| Compound | Symmetry | Method | Remark | Total spin moment [μB/formula unit] |
|---|---|---|---|---|
| cubic CoF6InK2 | #225 | DFT-LDA | another spin order may be lower | 2.26 |
| MoSiO5 | P4/n | r2SCAN+U | - | 0.00 |
| Ag2CoNiAl4 | P4mm | rVV10 | another spin order may be lower | 0.53 |
| orthorhombic La5O17Ti5 | #58 | r2SCAN meta-GGA | - | 0.24 |
| L11 NiCu | R-3m | revTPSS | the magnetic order is undecided | 0.00 |
| monoclinic C4Li4Sb | #11 | DFT (PBEsol) | - | 0.00 |
| tetragonal Br2Cl4Cs2Mn | #139 | PBEsol+U | other calculations of this phase find no net moment | 3.00 |
| rhombohedral B2FeNiO6 | #148 | r2SCAN+U | - | 6.0 |
| cubic SrRuO3 | Pm-3m | AM05 | - | 1.18 |
| rhombohedral N2NiZr | #166 | r2SCAN meta-GGA | - | 0.00 |
| La4FeRu3As4O4 | P-4m2 | r2SCAN meta-GGA | - | 0.00 |
| trigonal CLu2N2O2 | #164 | HSE06 hybrid DFT | - | 0.00 |